Formula  Symmetry  Functional  Electron Fröhlich coupling constant  Electron polaron binding energy [meV]  Electron-polaron mass m_pol [m_e]  ⟨ħω_LO⟩ [meV]
LiSr2ReO6  I4/m  r²SCAN  3.06  205  2.4  64